DFT results

Calculations on Bi3Mo2SbO12 (P1) with r²SCAN, without spin-orbit coupling, averaged at 300 K, over all directions yield a ⟨mh*⟩ of 3.96 m_e.
With TASK, we obtain for a neutral iridium monovacancy (11-fold site) in Mg2Ta2Ir3 (R-3m) (28-atom simulation cell) a density of states N(E) averaged over approximately EF ± 0.4 eV of 0.333 states/eV per atom.